Simulation summary

At the r2SCAN with HSE06 band edges level, a Pr self-interstitial in tetragonal O$_{2}$Pr$_{2}$Te (I4/mmm) (in the growth that favours it most) shows a formation energy at the VBM for charge state -3 of 13.22 eV.

At the rVV10 level, rhombohedral Bi$_{2}$Te$_{3}$ (R$\bar{3}$m) (-1.5% uniaxial strain along [11-20]) shows a theoretical minimum direct energy gap of 0.253 eV. In experiments on unstrained Bi2Te3 (R-3m), the smallest direct gap is 0.18 eV.

At the r2SCAN+U level, rhombohedral MnO$_{8}$PbSe$_{2}$ (R32) shows an in-plane (ab) electron effective mass of 0.57 m_0 and an effective electron mass in the c direction of 0.98 m_0.

At the r2SCAN level, tetragonal PPdPt$_{5}$ (P4/mmm) shows a phosphorus electric field gradient (V$_{zz}$) of 0.81 ×10²¹ V/m² and a (V$_{xx}$ − V$_{yy}$)/V$_{zz}$ at the P site of 0.00.

According to dielectric-dependent PBE0, a-Ba$_{2}$Ta$_{2}$O$_{7}$ deposited on Si (remark: a learned potential made the glass; this method failed its lab check) has a theoretical insulator band gap of 6.216 eV.

At the r2SCAN+rVV10 level, a SrSb$_{2}$O$_{6}$(11$\bar{2}$0)/GeS(100) junction shows a work of separation per unit area of 0.60 J/m2, a shortest film–substrate distance of 1.70 Å and an interface dipole Δ of 0.29 eV.

According to WC, orthorhombic C$_{2}$TiZr$_{2}$ (Immm) has a density of states within about 0.2 eV of the Fermi energy of 0.522 states/eV per atom.

At the r2SCAN level, hexagonal BaGe$_{3}$O$_{9}$Zr (P$\bar{6}$c2) shows an average Bader volume of Ba of 27.5 Å3, an average Bader volume of Zr of 10.0 Å3, an average Bader volume of Ge of 8.0 Å3 and an average Bader volume of O of 16.8 Å3.

According to r2SCAN, orthorhombic ErPt$_{2}$Si (Pnma) has a mean net atomic charge of Er from Bader analysis of 1.75 e, a mean net atomic charge of Pt from Bader analysis of -1.23 e and a mean net atomic charge of Si from Bader analysis of 0.70 e.

According to r2SCAN, tetragonal HfPt$_{5}$Zn$_{4}$ (P4/mmm) has an average Bader volume of Hf of 12.4 Å3, an average Bader volume of Pt of 19.3 Å3 and an average Bader volume of Zn of 10.1 Å3.

According to a dielectric-dependent hybrid with spin–orbit coupling, the interface of β-(Al$_{x}$Ga$_{1-x}$)$_{2}$O$_{3}$ (x = 0.125) with β-(Al$_{x}$In$_{1-x}$)$_{2}$O$_{3}$ (x = 0.75) (substrate: β-Ga$_{2}$O$_{3}$(010)) has a conduction band offset of β-Al$_{1.5}$In$_{0.5}$O$_{3}$ with respect to β-Al$_{0.25}$Ga$_{1.75}$O$_{3}$ of 0.580 eV, a theoretical energy gap of β-Al$_{0.25}$Ga$_{1.75}$O$_{3}$ of 5.240 eV and a theoretical energy gap of β-Al$_{1.5}$In$_{0.5}$O$_{3}$ of 6.079 eV.

According to r2SCAN, tetragonal HfMgN$_{2}$ (I4$_{1}$/amd) has a bulk modulus B$_{0}$ of 206 GPa.

At the r2SCAN level, a neutral O vacancy in wolframite-type MgMoO$_{4}$ (site 4g at 0.28 0.39 0.06, O-rich) shows a formation energy of 4.8 eV.

According to r2SCAN, cubic NbNi$_{5}$ (F$\bar{4}$3m) has an average volume per atom of 12 Å³ per atom.

According to r2SCAN+rVV10, F-43m InSb(100) on P-4m2 InGaSb2(001) [zincblende (100)], fit 4 has a shortest cross-interface distance d$_{min}$ of 2.67 Å.

According to r2SCAN+U and HSE06, triclinic MgO$_{6}$Sc$_{2}$V (P1) has a largest longitudinal piezoelectric stress constant of 1.80 C/m², a largest longitudinal piezoelectric modulus d of 7.6 pC/N, a largest shear piezoelectric strain coefficient of 9.5 pC/N, a hydrostatic d coefficient magnitude of 7.5 pC/N, a highest longitudinal piezoelectric coefficient g of 36.5 mV m/N and a maximum thickness-mode electromechanical coupling coefficient k_t² of 6.5 %.

According to r2SCAN, hexagonal Al$_{3}$NiY$_{8}$ (P6$_{3}$mc) has a C11 of 91.9 GPa, a C12 of 47.7 GPa, a C13 of 35.2 GPa, a C33 of 81.7 GPa and a C44 of 41.5 GPa.

At the r2SCAN level, NaNp5S8 (I-4) shows an average Bader volume of Na of 9.0 Å3, an average Bader volume of Np of 20.1 Å3 and an average Bader volume of S of 25.0 Å3.

At the r2SCAN level, hexagonal AcN$_{3}$Zn$_{3}$ (P6$_{3}$/m) shows an in-plane (ab) electron effective mass of 0.29 m_0 and an effective electron mass in the c direction of 0.17 m_0.

According to r2SCAN with spin–orbit coupling, monoclinic AgBSe$_{2}$ (C2/c) has a valence-band spin splitting of 0.00 meV, a valence-band spin-splitting strength α$_{v}$ of 0.00 eV Å, a spin splitting of the conduction band of 0.00 meV and a conduction-band spin-splitting coefficient α of 0.00 eV Å.

At the r2SCAN+rVV10 level, non-crystalline Ge$_{0.4}$Te$_{0.21}$Se$_{0.18}$S$_{0.21}$ (remark: a learned potential made the glass) shows a dens. of 4.49 g/cm³.

At the r2SCAN with independent particles and HSE06's gap, where absorption reaches 1 per μm level, ilmenite-type O$_{3}$TiZn (gap: HSE06, wavelength: 589, thickness: 500) (remark: by direct transitions alone, 0.11 eV above the indirect gap) shows a photon energy at α = 1 × 10⁴ cm⁻¹ of 4.93 eV.

According to AM05, the (101) surface of VWSn (I4/mmm) (6.2 Å film) has a density of states within about 0.2 eV of the Fermi energy of 0.962 states/eV per atom.

According to r2SCAN+rVV10, non-crystalline Sb$_{0.07}$Se$_{0.84}$S$_{0.09}$ has a mass density ρ$_{m}$ of 4.186 g/cm³, an E-modulus of 12.087 GPa and an average distance between bonded atoms of 2.391 Å.

According to r2SCAN+rVV10, a Pt$_{2}$Ge$_{3}$(100)/hexagonal MoTe$_{2}$(0001) junction has a shortest film–substrate distance of 2.75 Å and an interface dipole Δ of 0.14 eV.

According to r2SCAN+U shifted to the HSE06 gap, triclinic FMgMn$_{5}$O$_{9}$ (P1) has a long-wavelength refractive index of 2.12, an electronic part of the relative permittivity (ε$_{el}$) of 4.49, a n(589 nm) of 2.22, a Δn(λ → ∞) of 0.387, a 589 nm birefringence of 0.454 and an Abbe number V$_{d}$ of 15.

At the r2SCAN with spin–orbit coupling level, conduction-band electrons in hexagonal B$_{3}$H$_{18}$LiMgN$_{2}$ (P6$_{3}$/m) shows a (PF/τ)_max (300 K, abs(S) ≥ 100 μV/K) of 3.5 ×10¹⁰ W/(m K² s).

According to HSE06 with spin–orbit coupling, the interface of GaAs$_{1-x}$P$_{x}$ (x = 0.1875) with In$_{x}$Ga$_{1-x}$P (x = 0.5) (substrate: GaAs(001)) has a conduction band offset of In$_{0.5}$Ga$_{0.5}$P with respect to GaAs$_{0.8125}$P$_{0.1875}$ of 0.0778 eV, a valence band offset of GaAs$_{0.8125}$P$_{0.1875}$ with respect to In$_{0.5}$Ga$_{0.5}$P of 0.403 eV, a theoretical energy gap of GaAs$_{0.8125}$P$_{0.1875}$ of 1.46 eV and a theoretical energy gap of In$_{0.5}$Ga$_{0.5}$P of 1.94 eV.

According to r2SCAN+rVV10, hexagonal Al$_{2}$C$_{3}$Nb (P6$_{3}$/mmc) has an average volume per atom of 11 Å³ per atom.

According to r2SCAN+rVV10, Cs2TiSe2S (P-1) has an unsigned quadrupole coupling constant (QCC) of S of 2.92 MHz and a highest pure quadrupole resonance frequency of sulfur of 1.67 MHz.

At the r2SCAN level, Fe2RuIr (Fm-3m) shows a ΔH$_{f}$ of -0.1 eV per atom.

According to r2SCAN, tetragonal Au$_{2}$BaMgSn (I$\bar{4}$m2) has an unsigned quadrupole coupling constant (QCC) of Mg of 4.80 MHz, a highest pure quadrupole resonance frequency of magnesium of 1.44 MHz, a tin electric field gradient (V$_{zz}$) of -1.92 ×10²¹ V/m² and a (V$_{xx}$ − V$_{yy}$)/V$_{zz}$ at the Sn site of 0.00.